Simulation summary

Compound & Space group & System & Theory & Plasma frequency ω_p of the free electrons [eV] \\
\hline
CaSbTe2 & P4/mmm, tetragonal & wavelength: 800, thickness: 10 & PBEsol, from the optical spectrum & 7.01 \\
SrPt2Si2 & I4/mmm, tetragonal & - & r²SCAN, from the optical spectrum & 5.65 \\
SrCa7Pd2 & P4mm, tetragonal & - & r²SCAN, from the optical spectrum & 2.76 \\
LuTe4 & P4/nmm, tetragonal & - & r²SCAN+rVV10, from the optical spectrum & 6.13 \\